Simulation summary

crystal  space group  method  result
CrP4  C2/c  DFT-r2SCAN  cell volume (Z = 16) 1254 Å³
GaAl$_{3}$AsSb$_{3}$  No. 38  PBE0  cell volume 441.9 Å³; number of atoms in the cell 16
PbY2SnTa2O12  P2/c  DFT-r2SCAN  cell volume (Z = 2) 452.2 Å³; volume per atom 12.56 Å³
V$_{5}$Fe  No. 123  MACE-MPA-0 (machine-learned potential)  cell volume 77.43 Å³; number of atoms in the cell 6
Mg6Hg5  Ibam  DFT-r2SCAN  cell volume 947.3 Å³; number of formula units Z 4
Cs$_{2}$WCl$_{4}$I$_{2}$  No. 139  DFT-PBEsol  cell volume 590.1 Å³; number of atoms in the cell 18
Na$_{2}$CdGe$_{2}$Se$_{6}$  No. 9  vdW-DF2  cell volume (44 atoms) 1338 Å³
HoSF  P4/nmm  SevenNet-0 (machine-learned potential)  cell volume (6 atoms) 97.09 Å³